Calculated properties

Calculations on Co2P in Fm-3m, No. 225 with r²SCAN yield a formation energy of -0.48 eV atom⁻¹. In experiments on Co2P (Pnma), the formation enthalpy is -196 kJ/mol, or -0.677 eV/atom (298 K).
Calculations on RhThH6 in R-3m, No. 166 with r²SCAN yield a formation energy of -0.38 eV atom⁻¹.
With PET-OMAD-S (machine-learned potential), we obtain for MoB2 in P63/mmc a formation energy of -0.42 eV atom⁻¹. In experiments on MoB2 (phase not stated), the formation enthalpy is -23 kcal/mol (298 K).
With r²SCAN, we obtain for ZnMo2Ta2Ti3 in P4/mmm, No. 123 a formation energy of -0.14 eV atom⁻¹.